First-principles data

GaHTe [Cm] | r2SCAN+rVV10 | mh* (DOS) 3.1 m0 | 300 K effective density of valence-band states NV 1.4e+20 per cm³ | ΔE(VB1–VB2) 0.27 eV
orthorhombic Cs(NH3)2NH2 [C222_1, no. 20] | r2SCAN+rVV10 | m*_DOS (electrons) 0.47 m0 | conduction-band effective DOS at room temperature 8e+18 per cm³ | energy of the next conduction band above the lowest one 2.08 eV | hole effective mass 5.3 m0 | mh* (DOS) 8.5 m0 | 300 K effective density of valence-band states NV 6.2e+20 per cm³